[HSE06] trigonal MoNbAgO₆ [P-31c]: calculated lowest direct bandgap = 2.20 eV, calculated band gap including spin-orbit coupling = 1.98 eV
[r2SCAN with the coupling to phonons] orthorhombic Tb₃P₂S [Immm]: r2SCAN electronic specific heat coefficient γ, including any spin-orbit correction = 3.99 mJ/(mol K²)